Simulation summary

According to r2SCAN, orthorhombic Sc5Bi2Sb2 in Cmce has a formation energy relative to the convex hull of 37 meV/atom, a cohesive energy of 4.21 eV/atom, a DOS(E_F) of 0.44 per eV per atom, a band-structure Sommerfeld coefficient γ_band of 9.27 mJ/(mol K²), a mass density of 6.58 g/cm³ and a ΔH_f (incl. SOC) of -0.883 eV/atom. At the r2SCAN level, trigonal AgIrSbO6 in P-31c shows a formation energy relative to the convex hull of 74 meV/atom, a cohesive energy of 4.17 eV/atom, a DOS(E_F) of 0.22 per eV per atom, a band-structure Sommerfeld coefficient γ_band of 4.68 mJ/(mol K²), a mass density of 7.54 g/cm³ and a ΔH_f (incl. SOC) of -0.893 eV/atom. At the r2SCAN+rVV10 level, monoclinic Rb2U2TiS6 in C2/m shows a formation energy relative to the convex hull of 38 meV/atom, a cohesive energy of 5.08 eV/atom, a DOS(E_F) of 0.31 per eV per atom, a band-structure Sommerfeld coefficient γ_band of 7.9 mJ/(mol K²), a mass density of 4.81 g/cm³ and a ΔH_f (incl. SOC) of -1.713 eV/atom. According to r2SCAN, tetragonal Pd5Pt4Ga4 in I4/m has a formation energy relative to the convex hull of 33 meV/atom, a cohesive energy of 4.76 eV/atom, a DOS(E_F) of 0.36 per eV per atom, a band-structure Sommerfeld coefficient γ_band of 11.2 mJ/(mol K²), a mass density of 13.73 g/cm³ and a ΔH_f (incl. SOC) of -0.544 eV/atom. According to r2SCAN, ZrInSn in Cmcm has a formation energy relative to the convex hull of 6 meV/atom, a cohesive energy of 4.20 eV/atom, a DOS(E_F) of 0.46 per eV per atom, a band-structure Sommerfeld coefficient γ_band of 3.24 mJ/(mol K²), a mass density of 7.91 g/cm³ and a ΔH_f (incl. SOC) of -0.423 eV/atom. According to r2SCAN+rVV10, BaRhBi2 in Cmcm has a formation energy relative to the convex hull of 0.0 meV/atom, a cohesive energy of 3.96 eV/atom, a DOS(E_F) of 0.46 per eV per atom, a band-structure Sommerfeld coefficient γ_band of 4.36 mJ/(mol K²), a mass density of 9.25 g/cm³ and a ΔH_f (incl. SOC) of -0.649 eV/atom. According to r2SCAN, triclinic ordered Pd8Sb0.5P2.5 in P-1 has a formation energy relative to the convex hull of 24 meV/atom, a cohesive energy of 4.35 eV/atom, a DOS(E_F) of 0.39 per eV per atom, a band-structure Sommerfeld coefficient γ_band of 10.0 mJ/(mol K²), a mass density of 10.06 g/cm³ and a ΔH_f (incl. SOC) of -0.474 eV/atom. At the PET-OMAD-S (machine-learned potential) level, tetragonal niobium phosphide (NbP) in I41md shows a directionally averaged linear coefficient of thermal expansion (CTE) at 300 K of 6.659 ppm/K, a Grüneisen parameter at 300 K of 1.521, an isobaric heat capacity at 300 K of 43.68 J/(mol K) and a standard entropy at 298.15 K of 45.50 J/(mol K).